| compound | symmetry | experiment | theory | result |
|---|---|---|---|---|
| ScFe4Si2 | #58 | - | r²SCAN | maximum spin moment within an atomic sphere 2.43 μB; relative energy of the lowest-lying non-altermagnetic spin structure (lowest altermagnet taken as zero) -44 meV per magnetic atom |
| Li2MnHf2Se6 | C2/m | - | r²SCAN | maximum spin moment within an atomic sphere 4.40 μB |
| SrMn2AsP | #107 | - | r²SCAN | maximum spin moment within an atomic sphere 3.73 μB; average spin splitting within 1 eV below the valence band maximum 0.064 eV; average spin splitting in the lowest 1 eV of unoccupied states 0.052 eV; relative energy of the lowest-lying non-altermagnetic spin structure (lowest altermagnet taken as zero) 26 meV per magnetic atom |
| hexagonal rubidium manganese trichloride | #194 | RbMnCl3 (phase not stated): ordered moment = 4.2 μB (for Mn, 4.2 K, from (102) magnetic line, neutron diffraction) | r2SCAN+U+rVV10 | maximum spin moment within an atomic sphere 4.44 μB; average spin splitting within 1 eV below the valence band maximum 0.004 eV; average spin splitting in the lowest 1 eV of unoccupied states 0.002 eV; relative energy of the lowest-lying non-altermagnetic spin structure (lowest altermagnet taken as zero) 7.0 meV per magnetic atom |
| Ta2MnB2 | #127 | - | r²SCAN | maximum spin moment within an atomic sphere 1.36 μB; relative energy of the lowest-lying non-altermagnetic spin structure (lowest altermagnet taken as zero) -19 meV per magnetic atom |
| MnRhSe2 | #25 | - | r2SCAN+rVV10 | maximum spin moment within an atomic sphere 3.51 μB |
| Ca2TaVO6 | #2 | - | r2SCAN+U | maximum spin moment within an atomic sphere 1.49 μB |
| LiMnI3 | #12 | - | r2SCAN+U+rVV10 | maximum spin moment within an atomic sphere 4.50 μB |
| Tl3Ce2MnS6 | C2/m | - | r2SCAN+rVV10 | maximum spin moment within an atomic sphere 4.40 μB |
| Rb2KRuOF5 | #107 | - | r²SCAN | maximum spin moment within an atomic sphere 0.90 μB |
| VMn2Ru3 | #123 | - | r²SCAN | maximum spin moment within an atomic sphere 3.56 μB |
| Fe2Pd6Zn | #69 | - | r²SCAN | maximum spin moment within an atomic sphere 3.47 μB |